formula	symmetry	theory	enthalpy of formation [eV atom⁻¹]
BaAc₆Sb₄Te₂Se	I4/mmm	r2SCAN+rVV10	-1.7